DFT results

According to DFT (r2SCAN), RuK4O5 [C2, monoclinic] has an energy above hull of 25 meV/atom, a cohesive energy of 3.87 eV/atom and a density of 3.12 g/cm³. According to r²SCAN+rVV10, Cd2Cs2Te2Se [C2/m, monoclinic] has an energy above hull of 25 meV/atom, a cohesive energy of 2.69 eV/atom, a density of 5.12 g/cm³ and a formation energy with spin-orbit coupling of -0.980 eV/atom. At the r²SCAN+rVV10 level, ordered Sr2NI0.5Cl0.5 [R-3m, rhombohedral] shows an energy above hull of 4 meV/atom, a cohesive energy of 4.06 eV/atom, a density of 4.56 g/cm³ and a formation energy with spin-orbit coupling of -1.542 eV/atom. According to r²SCAN+rVV10, Ce3OsI3 [P21/m] has an energy above hull of 0.0 meV/atom, a cohesive energy of 4.83 eV/atom, a density of 6.74 g/cm³ and a formation energy with spin-orbit coupling of -1.095 eV/atom. According to r²SCAN+rVV10, GdRb3Br6 [C2, monoclinic] has an energy above hull of 70 meV/atom, a cohesive energy of 3.59 eV/atom and a density of 3.44 g/cm³. At the DFT (r2SCAN) level, La2SnO5 [Pnma] shows an energy above hull of 54 meV/atom, a cohesive energy of 6.20 eV/atom, a density of 6.39 g/cm³ and a formation energy with spin-orbit coupling of -3.029 eV/atom. According to DFT (r2SCAN), RbPaP2O8 [P-3, trigonal] has an energy above hull of 0.0 meV/atom, a cohesive energy of 5.92 eV/atom, a density of 4.04 g/cm³ and a formation energy with spin-orbit coupling of -2.875 eV/atom. At the r²SCAN+rVV10 level, Na2CeBr6 [P-31c] shows an energy above hull of 1 meV/atom, a cohesive energy of 3.50 eV/atom and a density of 3.87 g/cm³. At the r²SCAN+rVV10 level, C10H10CdI2N10 [P-1, triclinic] shows an energy above hull of 173 meV/atom, a cohesive energy of 4.70 eV/atom, a density of 2.44 g/cm³ and a formation energy with spin-orbit coupling of -0.078 eV/atom. According to r²SCAN+rVV10, Tl3TbBi2Se6 [C2/m] (remark: 4f levels left out) has an energy above hull of 3 meV/atom, a density of 7.87 g/cm³ and a formation energy with spin-orbit coupling of -0.801 eV/atom. According to DFT (r2SCAN), Ga7BN8 [Cm, monoclinic] has an energy above hull of 136 meV/atom, a cohesive energy of 4.63 eV/atom and a density of 5.98 g/cm³. According to DFT (r2SCAN), Bi6MgO20P4 [P-1, triclinic] has an energy above hull of 4 meV/atom, a cohesive energy of 4.80 eV/atom, a density of 6.96 g/cm³ and a formation energy with spin-orbit coupling of -1.936 eV/atom. At the r²SCAN+rVV10 level, MnAg2GeSe4 [Pmn21, orthorhombic] shows an energy above hull of 21 meV/atom, a cohesive energy of 3.47 eV/atom and a density of 5.48 g/cm³. At the r²SCAN+rVV10 level, AgKSiAs2 [Cmme, orthorhombic] shows an energy above hull of 75 meV/atom, a cohesive energy of 3.27 eV/atom and a density of 4.01 g/cm³. According to r²SCAN+U, CrGdSeO6 [P-31c, trigonal] has an energy above hull of 42 meV/atom and a density of 6.04 g/cm³. According to r²SCAN+rVV10, AuSbSe2 [R-3m, rhombohedral] has an energy above hull of 182 meV/atom, a cohesive energy of 3.02 eV/atom, a density of 6.67 g/cm³ and a formation energy with spin-orbit coupling of 0.001 eV/atom. According to DFT (r2SCAN), UScYO6 [P-31c, trigonal] has an energy above hull of 78 meV/atom, a cohesive energy of 7.01 eV/atom, a density of 6.23 g/cm³ and a formation energy with spin-orbit coupling of -3.633 eV/atom. At the DFT (r2SCAN) level, Ca6Te4O12Br4 [C2/m, monoclinic] shows an energy above hull of 0.0 meV/atom, a cohesive energy of 4.55 eV/atom, a density of 4.45 g/cm³ and a formation energy with spin-orbit coupling of -2.198 eV/atom. According to DFT (r2SCAN), HfSrSi2O7 [C2, monoclinic] has an energy above hull of 26 meV/atom, a cohesive energy of 6.74 eV/atom, a density of 5.13 g/cm³ and a formation energy with spin-orbit coupling of -3.343 eV/atom. According to DFT (r2SCAN), Ac4KF13 [I-4, tetragonal] has an energy above hull of 7 meV/atom, a cohesive energy of 5.86 eV/atom, a density of 7.08 g/cm³ and a formation energy with spin-orbit coupling of -4.389 eV/atom. At the DFT (r2SCAN) level, TmSmRb2O4 [P2/m, monoclinic] (remark: 4f levels left out) shows an energy above hull of 11 meV/atom and a density of 6.67 g/cm³. According to DFT (r2SCAN), VBiCaO5 [Pbca, orthorhombic] has an energy above hull of 0.0 meV/atom, a cohesive energy of 5.43 eV/atom, a density of 5.32 g/cm³ and a formation energy with spin-orbit coupling of -2.467 eV/atom. According to r²SCAN+rVV10, Ag2NaFrPo2 [P-3m1, trigonal] has an energy above hull of 14 meV/atom, a density of 7.42 g/cm³, a formation energy with spin-orbit coupling of -0.484 eV/atom and a states at Fermi level with spin-orbit coupling of 0.002 per eV per atom. According to DFT (r2SCAN), Np2PaNaO8 [C2, monoclinic] has an energy above hull of 41 meV/atom, a cohesive energy of 6.56 eV/atom, a density of 9.20 g/cm³ and a formation energy with spin-orbit coupling of -3.349 eV/atom.